Computed values

crystal & symmetry & case & method & result \\
\hline
tantalum disilicide (TaSi$_2$) & No. 70 & - & PBEsol & density of electronic states g(E) within roughly 0.2 eV on either side of the Fermi level 0.303 states/eV per atom \\
La$_4$Pd$_2$Ag$_5$ & No. 10 & (100)-oriented surface, 22.1-Å-thick slab & r2SCAN & density of electronic states g(E) within roughly 0.2 eV on either side of the Fermi level 0.703 states/eV per atom \\
BaSrMg$_2$ & No. 123 & - & r2SCAN & density of electronic states g(E) within roughly 0.2 eV on either side of the Fermi level 0.885 states/eV per atom; average band velocity magnitude at E$_F$ 4.113 10⁵ m/s \\
ScIr2Hf & Fm-3m & - & GW (G0W0 from PBE) & density of electronic states g(E) within roughly 0.2 eV on either side of the Fermi level 0.734 states/eV per atom; average band velocity magnitude at E$_F$ 5.292 10⁵ m/s \\
Nb$_2$Ni$_2$GeSi & No. 26 & (010)-oriented surface, 21.3-Å-thick slab & HSE12 & density of electronic states g(E) within roughly 0.2 eV on either side of the Fermi level 0.404 states/eV per atom \\
Hf$_4$InC$_2$As & No. 187 & (11-20)-oriented surface, 8.3-Å-thick slab & HSE06 & density of electronic states g(E) within roughly 0.2 eV on either side of the Fermi level 0.334 states/eV per atom \\
Zr2VN3 & Immm & - & r2SCAN-L & density of electronic states g(E) within roughly 0.2 eV on either side of the Fermi level 0.376 states/eV per atom; spin polarization near E$_F$ 28.86 %; largest local spin magnetic moment μ$_{spin}$ 1.919 μB \\
BaZnGa2Al & I-4m2 & +1% uniaxial strain along [001] & LDA & density of electronic states g(E) within roughly 0.2 eV on either side of the Fermi level 0.309 states/eV per atom; strain energy E$_s$ 0.454 meV atom⁻¹; longitudinal stress in uniaxial tension (+) or compression (−) 0.710 GPa \\